First-principles data

Calculations on a (311)-oriented MgAgAs-type ErAuSn surface (terminated by half a plane of Au over Er, from the bulk band edges) with r²SCAN (remark: 4f levels left out) yield a conduction band minimum below the vacuum level of 3.0 eV. With r2SCAN+rVV10, we obtain for a (011)-oriented C5H10N7NaO2 surface [P-1, #2] (terminated by 2 H over HO, from the bulk band edges) a conduction band minimum below the vacuum level of 1.4 eV. Calculations on a (100)-oriented α-ZnP2O6 surface [C2/c, #15] (terminated by 2 O over P and O, from the bulk band edges) with r²SCAN yield a conduction band minimum below the vacuum level of 5.2 eV. With HSE06, we obtain for a (11-1)-oriented ZnSe2O5 surface [C2/c, #15] (terminated by O over Se, from the bulk band edges) a conduction band minimum below the vacuum level of 2.5 eV. Calculations on a (010) surface slab of Sr2Zn3O5 (about 8 Å thick (on the ordered crystal's own axes)) with HSE06 yield a conduction band minimum below the vacuum level of 2.3 eV. With HSE06, we obtain for a (110)-oriented MgNi2O4 surface [I41/a, #88] (terminated by O over Ni2O2, from the bulk band edges) a conduction band minimum below the vacuum level of 5.4 eV. With r²SCAN, we obtain for the (011) facet of gunningite (ZnSO4·H2O) (terminated by O over 2 O, from the bulk band edges) a conduction band minimum below the vacuum level of 2.8 eV. Calculations on a (100)-oriented Bi13O20 surface [I23, #197] (terminated by 2 O over Bi2O2, from the bulk band edges) with HSE06 yield a conduction band minimum below the vacuum level of 3.8 eV. With r²SCAN, we obtain for a (10-10)-oriented corundum-type Mg4Nb2O9 surface (terminated by Mg2O2 over O, from the bulk band edges) a conduction band minimum below the vacuum level of 2.1 eV. With HSE06+D3(BJ), we obtain for an atomically thin sheet of W4SnS10 [Cm, #8] (1 layer) a conduction band minimum below the vacuum level of 5.5 eV. With r2SCAN+U, we obtain for a (110)-oriented CrO surface [Cccm, #66] (terminated by half a plane of Cr over CrO2, from the bulk band edges) a conduction band minimum below the vacuum level of 2.3 eV. Calculations on an atomically thin sheet of PbAt2 (two layers, turned 180°, At over At) with r2SCAN+rVV10 yield a conduction band minimum below the vacuum level of 3.8 eV. With r²SCAN, we obtain for a (100)-oriented rocksalt BaO surface (terminated by BaO over BaO, from the bulk band edges) a conduction band minimum below the vacuum level of 0.7 eV. Experimentally, BaO (Fm-3m) has a surface electron affinity of 1 eV. With r²SCAN, we obtain for a (11-20)-oriented Mg2Cd3Se3Te2 surface [R3m, #160] (8.8 Å film) a conduction band minimum below the vacuum level of 3.8 eV. With r²SCAN, we obtain for a (10-12)-oriented ScAlTeO6 surface [P-31c, #163] (terminated by 2 O over 2 O and AlTe, from the bulk band edges) a conduction band minimum below the vacuum level of 4.0 eV. With r²SCAN, we obtain for a (110)-oriented Na2CdCl4 surface [Pbam, #55] (terminated by Na over Cl, from the bulk band edges) a conduction band minimum below the vacuum level of 2.7 eV.